{"formula": "BaBi2", "sg": "#12", "xc": "r2SCAN+rVV10", "mean imaginary dielectric constant ε₂ due to interband transitions at wavelengths of 800 to 2500 nm": 23}
{"formula": "MgPb4S2Se3", "sg": "Cm", "case": "In substituting for Pb (site 4 of 4), 1 in 12", "xc": "r²SCAN", "unit-cell parameter a [Å]": 7.234, "lattice parameter b [Å]": 4.177, "lattice parameter c [Å]": 17.54, "avg. dopant–NN distance (6 neighbors) [Å]": 2.928, "relative change in volume per atom [%]": -0.993}
{"formula": "HfTa2Ge2", "sg": "#127", "case": "-1% uniaxial strain along [110]", "xc": "r²SCAN", "unit-cell parameter a [Å]": 6.921, "lattice parameter c [Å]": 3.550, "theoretical density [g/cm³]": 13.39, "mean NN distance [Å]": 2.628, "shortest Ta nearest-neighbour distance [Å]": 2.644, "longest Ta–neighbour distance in the first coordination sphere [Å]": 2.740}
{"formula": "GaOBr", "sg": "#59", "xc": "HSE06+D3(BJ)", "calculated bandgap [eV]": 3.91}
{"formula": "Ag5SbS4", "sg": "#71", "xc": "r²SCAN", "electron effective mass [mₑ]": 0.32}
{"formula": "CaRu2Ge2", "sg": "#139", "xc": "r²SCAN", "size of the Ru NMR quadrupolar coupling CQ [MHz]": 77.5, "highest nuclear quadrupole resonance frequency of ruthenium [MHz]": 23.2, "Vzz at the Ge nucleus [×10²¹ V/m²]": 8.01, "EFG asymmetry parameter η at the Ge site": 0.00, "size of the Ge NMR quadrupolar coupling CQ [MHz]": 38.0, "highest nuclear quadrupole resonance frequency of germanium [MHz]": 6.33}
{"formula": "ordered CoGa0.75Al0.25", "sg": "#123", "xc": "SevenNet-0 (machine-learned potential)", "arithmetic mean of the Voigt and Reuss shear moduli [GPa]": 63.31, "polycrystalline Young's modulus (Hill) [GPa]": 171.1, "elastic tensor component C11 [GPa]": 235.8, "elastic tensor component C12 [GPa]": 169.7, "elastic tensor component C13 [GPa]": 169.1, "elastic tensor component C33 [GPa]": 237.3}
{"formula": "CaRh2O6", "sg": "P-31m", "xc": "r²SCAN", "Vzz at the O nucleus [×10²¹ V/m²]": -6.71, "EFG asymmetry parameter η at the O site": 0.77, "size of the O NMR quadrupolar coupling CQ [MHz]": 4.15, "highest nuclear quadrupole resonance frequency of oxygen [MHz]": 1.14}